First-principles data

Nd2MgGe2 [P4/mbm], face: (0 0 1) by r²SCAN => mean surface energy of the equilibrium shape 1.16 J/m², share of the equilibrium shape on its main form of face 41 %, flatness of the equilibrium shape 1, elongation of the equilibrium shape 1.13, sphericity of the equilibrium shape 0.95, formation energy of a 5 nm particle -0.638 eV per atom
Li4Pd2Sn [R-3m] by r2SCAN+rVV10 => mean surface energy of the equilibrium shape 0.897 J/m², flatness of the equilibrium shape 1.16, elongation of the equilibrium shape 1, sphericity of the equilibrium shape 0.96, formation energy of a 5 nm particle -0.310 eV per atom
In4Se5 [Pbcm] by r2SCAN+rVV10 => mean surface energy of the equilibrium shape 0.29 J/m², share of the equilibrium shape on its main form of face 54 %, flatness of the equilibrium shape 2.32, elongation of the equilibrium shape 1.09, sphericity of the equilibrium shape 0.78, formation energy of a 5 nm particle -0.531 eV per atom